Computed values

| Compound | Symmetry | System | Functional | Remark | Result |
|---|---|---|---|---|---|
| CaAlGe2 | P-3m1 | - | r²SCAN | - | unscreened Drude plasma frequency ħω_p 1.51 eV; lowest bare plasma energy over all polarisations 1.22 eV; lowest-energy plasmon 14.67 eV; α_s (opaque sample) 57 %; visible transmittance T_vis at a film thickness of 10 nm 24 %; width of the energy range where the principal components of Re ε differ in sign 0.00 eV |
| CGe2Si5 | I-42m | - | r²SCAN | without LO-TO splitting | highest optical phonon frequency at Γ 668 cm⁻¹ |
| Y5Sc4 | P63/mcm | - | r²SCAN | - | number of electrons in occupied 4d states per Y atom 2.2; yttrium 4d band centre (filled states only, Fermi level at zero) -0.89 eV; number of electrons in occupied 3d states per Sc atom 1.7; scandium 3d band centre (filled states only, Fermi level at zero) -0.74 eV |
| BeAlSiP3 | Cc, no. 9 | - | r²SCAN | doubtful | electron effective mass 0.35 m₀ |
| amorphous Hf–Al–Nb–O (25.9 at.% Hf, 6.5 at.% Al, 1.7 at.% Nb and 65.9 at.% O) | - | - | r2SCAN+rVV10 | a learned potential made the glass | site-averaged Al Born charge 3.03 e; site-averaged Hf Born charge 4.97 e; site-averaged Nb Born charge 5.53 e; site-averaged O Born charge -2.40 e |
| thallium indium sulfide (TlIn5S7) | P21/m, no. 11 | temperature: 900, bands: hse06, carriers: holes, doping: 19 | r2SCAN's bands fitted to HSE06's (with spin-orbit coupling) | - | bandgap of the input band structure (HSE06 with SOC) 1.22 eV |
| InGeSb | P63mc, no. 186 | - | PET-MAD-S 1.6 (machine-learned potential) | - | lowest optical-branch frequency at the BZ center (negative for an imaginary mode) 44.96 cm⁻¹ |
| amorphous Ta–Pb–Zr–O (17.9 at.% Ta, 8.3 at.% Pb, 7 at.% Zr and 66.9 at.% O) | - | - | r2SCAN+rVV10 | a learned potential made the glass; this method failed its lab check; its conductivities tend to be low | Allen–Feldman thermal conductivity κ_AF at 300 K 0.601 W/(m·K); thermal diffusivity coefficient at 300 K 0.279 mm²/s |